Simulation summary

[r2SCAN+rVV10] hexagonal CmHBr2 [P63/mmc], evaluated at temperature T = 300 K: median free path ℓ of the phonons that carry heat = 42 nm, κ-weighted median phonon speed = 2.0 km/s, median phonon lifetime (heat-carrying modes) = 18 ps
[r2SCAN] orthorhombic Ca3GaP3 [Cmce], evaluated at temperature T = 600 K: median free path ℓ of the phonons that carry heat = 25 nm, κ-weighted median phonon speed = 3.1 km/s, median phonon lifetime (heat-carrying modes) = 6.0 ps
[r2SCAN+rVV10] tetragonal Ga2Se5 [I4/m], evaluated at temperature T = 600 K: median free path ℓ of the phonons that carry heat = 26 nm, κ-weighted median phonon speed = 2.0 km/s, median phonon lifetime (heat-carrying modes) = 10 ps
[r2SCAN] scrutinyite (lead dioxide), evaluated at temperature T = 300 K: median free path ℓ of the phonons that carry heat = 42 nm, κ-weighted median phonon speed = 2.1 km/s, median phonon lifetime (heat-carrying modes) = 18 ps
[r2SCAN] monoclinic Ag3SnP7 [P21/m], evaluated at temperature T = 300 K: median free path ℓ of the phonons that carry heat = 82 nm, κ-weighted median phonon speed = 2.4 km/s, median phonon lifetime (heat-carrying modes) = 28 ps
[r2SCAN+rVV10] tetragonal Sr4BiNTe [I4mm], evaluated at temperature T = 300 K: median free path ℓ of the phonons that carry heat = 20 nm, κ-weighted median phonon speed = 1.9 km/s, median phonon lifetime (heat-carrying modes) = 10 ps
[r2SCAN+U] delafossite palladium cobaltate [R-3m], evaluated at temperature T = 300 K: median free path ℓ of the phonons that carry heat = 160 nm, κ-weighted median phonon speed = 3.8 km/s, median phonon lifetime (heat-carrying modes) = 36 ps
[r2SCAN] tetragonal TaO(AsO4) [P4/n], evaluated at temperature T = 300 K: median free path ℓ of the phonons that carry heat = 41 nm, κ-weighted median phonon speed = 2.7 km/s, median phonon lifetime (heat-carrying modes) = 13 ps
[r2SCAN+rVV10] tetragonal MnGaAlSe4 [I-4], evaluated at temperature T = 300 K: median free path ℓ of the phonons that carry heat = 87 nm, κ-weighted median phonon speed = 2.2 km/s, median phonon lifetime (heat-carrying modes) = 36 ps
[r2SCAN] hexagonal Nd3NiGaS7 [P63], evaluated at temperature T = 600 K: median free path ℓ of the phonons that carry heat = 16 nm, κ-weighted median phonon speed = 2.2 km/s, median phonon lifetime (heat-carrying modes) = 6.4 ps
[r2SCAN] Li2CdSnS4 [Pmn21], at 300 K: median free path ℓ of the phonons that carry heat = 87 nm, κ-weighted median phonon speed = 1.9 km/s, median phonon lifetime (heat-carrying modes) = 43 ps
[r2SCAN] tetragonal lithium hexafluorostannate [P42/mnm], evaluated at temperature T = 300 K: median free path ℓ of the phonons that carry heat = 7.8 nm, κ-weighted median phonon speed = 2.3 km/s, median phonon lifetime (heat-carrying modes) = 3.5 ps
[r2SCAN+rVV10] monoclinic PdGeS3 [C2/m], evaluated at temperature T = 300 K: median free path ℓ of the phonons that carry heat = 74 nm, κ-weighted median phonon speed = 2.7 km/s, median phonon lifetime (heat-carrying modes) = 22 ps
[r2SCAN+rVV10] Sr5As2P6 [C2/m], at 300 K: median free path ℓ of the phonons that carry heat = 44 nm, κ-weighted median phonon speed = 2.4 km/s, median phonon lifetime (heat-carrying modes) = 15 ps
[r2SCAN] triclinic copper molybdate [P-1], evaluated at temperature T = 300 K: median free path ℓ of the phonons that carry heat = 23 nm, κ-weighted median phonon speed = 2.9 km/s, median phonon lifetime (heat-carrying modes) = 7.3 ps
[r2SCAN] trigonal BaHf(PO4)2 [P-3], evaluated at temperature T = 300 K: median free path ℓ of the phonons that carry heat = 3.2 nm, κ-weighted median phonon speed = 2.2 km/s, median phonon lifetime (heat-carrying modes) = 1.7 ps
[r2SCAN] tetragonal Ra3In2O5Cl2 [I4/mmm], evaluated at temperature T = 300 K: median free path ℓ of the phonons that carry heat = 20 nm, κ-weighted median phonon speed = 1.9 km/s, median phonon lifetime (heat-carrying modes) = 12 ps
[r2SCAN] chalcopyrite magnesium silicon nitride [I-42d], evaluated at temperature T = 300 K: median free path ℓ of the phonons that carry heat = 120 nm, κ-weighted median phonon speed = 5.9 km/s, median phonon lifetime (heat-carrying modes) = 18 ps
[r2SCAN] orthorhombic YAgSeS [Cmm2], evaluated at temperature T = 300 K: median free path ℓ of the phonons that carry heat = 20 nm, κ-weighted median phonon speed = 2.0 km/s, median phonon lifetime (heat-carrying modes) = 10 ps
[r2SCAN+rVV10] trigonal Mg2Al2Se3S2 [P-3m1], evaluated at temperature T = 300 K: median free path ℓ of the phonons that carry heat = 38 nm, κ-weighted median phonon speed = 2.6 km/s, median phonon lifetime (heat-carrying modes) = 15 ps
[r2SCAN] rhombohedral HfH2S [R3m], evaluated at temperature T = 600 K: median free path ℓ of the phonons that carry heat = 36 nm, κ-weighted median phonon speed = 3.0 km/s, median phonon lifetime (heat-carrying modes) = 10 ps
[r2SCAN] sillimanite (Al2SiO5) [Pnma], at 300 K: median free path ℓ of the phonons that carry heat = 55 nm, κ-weighted median phonon speed = 4.6 km/s, median phonon lifetime (heat-carrying modes) = 11 ps
[r2SCAN] CaMg2Ga2N4 [Cm], at 300 K: median free path ℓ of the phonons that carry heat = 45 nm, κ-weighted median phonon speed = 3.8 km/s, median phonon lifetime (heat-carrying modes) = 11 ps
[r2SCAN+rVV10] LaI3 [Cmcm], at 300 K: median free path ℓ of the phonons that carry heat = 12 nm, κ-weighted median phonon speed = 1.3 km/s, median phonon lifetime (heat-carrying modes) = 9.2 ps